Simulation summary

compound & symmetry & system & functional & remark & result \\
\hline
LiPN2 & I-42d & +1% uniaxial strain along [100] & r2SCAN & doubtful & hole conductivity effective mass (directional harmonic mean) 1.182 m₀ \\
Ir(111) (ε = +2%, T = 150 °C) & - & - & RPBE & - & d-band centroid -2.03 eV; minimum energy change for swapping with a second-layer atom 0.00 eV; energy change upon adsorption of CO -1.74 eV \\
Ga2Te5(NH2)2 & P1 & - & HSE06+D3 & - & average volume per atom 20.1 Å³/atom \\
L12 YPt3 & Pm-3m & +2% biaxial strain in the (001) plane & r2SCAN & - & lowest zone-centre optic mode frequency (negative when imaginary) 101.6 1/cm \\